DFT results

Crystal; Symmetry; Functional; Result
ordered LaNi2As1.5P0.5; #115; DFT-r2SCAN; "intensity reflection coefficient at 450 nm 44 %; intensity reflection coefficient at 550 nm 45 %; intensity reflection coefficient at 633 nm 47 %; intensity reflection coefficient at 650 nm 48 %"
CaPdZn11; C2/m; DFT-r2SCAN; "real part of the dielectric function at 633 nm -16; ε_2 at 633 nm 19"
Rb2In2Sb3; #14; r²SCAN+rVV10; "E_hull 0.0 meV per atom; E_coh 2.69 eV per atom; crystal density 4.96 g cm⁻³; ΔH_f (incl. SOC) -0.496 eV per atom"
Ag12Ge6OS12; #1; DFT-r2SCAN; formation energy from the elements -0.29 eV per atom